r2SCAN+rVV10 predicts that monoclinic PtSeO3 (No. 11) has a hole mass (at 9° from the normal to the bc plane) of 1.8 m_e, a hole mass (along b) of 1.9 m_e and a hole mass (at 9° from c) of 3.2 m_e.
r2SCAN gives orthorhombic Na2LiAgSe2 (No. 72) a field gradient Vzz (Na) of 0.126 ×10²¹ V/m², a field gradient's asymmetry (Na) of 0.07, a quadrupole coupling size (Na) of 0.317 MHz, a highest NQR line (Na) of 0.159 MHz, a field gradient Vzz (Li) of -0.045 ×10²¹ V/m² and a field gradient's asymmetry (Li) of 0.34.
HSE06 predicts that monoclinic H4CrO2Br2 (No. 12) (remark: doubtful: it relaxed to a cell whose proportions differ from the given one's by over 8%) has a mean electron mass of 1.08 m_e.
r2SCAN predicts that rhombohedral Mn3TiS6 (No. 146) has a log moment slope with log volume of 0.29 and a hydrostatic bulk modulus of 84.4 GPa.
r2SCAN+rVV10 predicts that the neutral N vacancy (site 5 of 5) in triclinic Zr5V2C2N5 (No. 1) (28 atoms/cell) (remark: doubtful: the cells may differ in a second way, such as a distortion that only some of them made, so their differences needn't come from the stated change) has a density of states within about 0.4 eV of the Fermi level of 0.367 states/eV per atom.
r2SCAN and r2SCAN+rVV10 predicts that triclinic Ba(AsF6)2 (No. 1) has a refractive indices for light polarised (at θ = 42° from z and φ = 174° from x) of 1.423, a refractive indices for light polarised (at θ = 48° from z and φ = 6° from x) of 1.429 and a refractive indices for light polarised (at θ = 84° from z and φ = −89° from x) of 1.436.
r2SCAN predicts that cubic ScWTcOs (No. 216) has an electrons per atom (filled shells, Os 5d) of 7.0 and a band centre from the Fermi level (filled shells, Os 5d) of -3.34 eV.
LDA gives monoclinic Ti2S2SeTe (No. 8) a density of states within about 0.2 eV of the Fermi level of 0.339 states/eV per atom.
r2SCAN+rVV10 gives a-Te89Ag11 (remark: a learned potential made the glass) a harmonic heat capacity (500 K) of 0.198 J/(g K) and a harmonic heat capacity (600 K) of 0.198 J/(g K).
r2SCAN+D3(BJ) gives monoclinic ScBr2I (No. 12) an energy of formation of -2.0 eV/atom.
r2SCAN+rVV10 with HSE06 band edges gives interstitial Be in Cd3BeTe4 (P-43m) (in the growth that favours it most) a formation energy with Fermi level in mid gap of 2.05 eV.
r2SCAN gives the (001) surface of Sc2IrO6 (P42/mnm) (18.7 Å film) a surface energy of 1.6 J/m2.
r2SCAN predicts that orthorhombic NaCdGe (No. 44) has a unscreened plasma energy of free electrons of 3.25 eV, a least unscreened plasma energy over polarisations of 2.97 eV, a lowest plasmon of 11.41 eV, an interband onset of 0.40 eV, a sunlight absorbed by an opaque piece of 52 % and a daylight through a 10 nm film of 20 %.
r2SCAN predicts that tetragonal La2Pt4AgGe3 (No. 115) has a mean interband ε2 from 800 to 2500 nm of 30.
r2SCAN gives Pt5GeSi (P4/mmm) a field gradient Vzz (Ge) of 2.08 ×10²¹ V/m², a field gradient's asymmetry (Ge) of 0.00, a quadrupole coupling size (Ge) of 9.85 MHz, a highest NQR line (Ge) of 1.64 MHz and a field gradient's asymmetry (Si) of 0.00.
r2SCAN gives Ba2Au15Sn2 (R-3m) a mean Bader basin volume (Ba) of 24.2 Å³, a mean Bader basin volume (Au) of 20.6 Å³ and a mean Bader basin volume (Sn) of 21.7 Å³.